First-principles data

Sr3In2P4 in Pnnm, no. 58
functional: r2SCAN+rVV10
mean mass of the heavier carrier: 0.48 mₑ

Sr2ZrO4 in Pbca, no. 61
functional: DFT (r2SCAN)
mean mass of the heavier carrier: 4.43 mₑ
ratio of the heavier carrier's mean mass to the lighter one's: 6.28

Sr2GaNbO6 in I4/mmm, no. 139
functional: r2SCAN+rVV10
mean mass of the heavier carrier: 2.07 mₑ
ratio of the heavier carrier's mean mass to the lighter one's: 1.43

SrCdZnP2 in P21/m
functional: DFT (r2SCAN)
mean mass of the heavier carrier: 0.40 mₑ

Sn2TeCl2 in R-3m, no. 166
functional: r2SCAN+rVV10
mean mass of the heavier carrier: 0.85 mₑ

ordered Ge0.5Si2.5P2 in Imm2, no. 44
functional: DFT (r2SCAN)
mean mass of the heavier carrier: 0.33 mₑ

Ba4Sb2O in I4mm, no. 107
functional: DFT (r2SCAN)
mean mass of the heavier carrier: 0.39 mₑ

Ag2MgSe2 in P-3m1
functional: DFT (r2SCAN)
mean mass of the heavier carrier: 0.56 mₑ

Ag3P16I3 in Pmn21, no. 31
functional: DFT (r2SCAN)
mean mass of the heavier carrier: 0.37 mₑ

CuGaSnSe4 in I-4, no. 82
functional: DFT (r2SCAN)
mean mass of the heavier carrier: 0.91 mₑ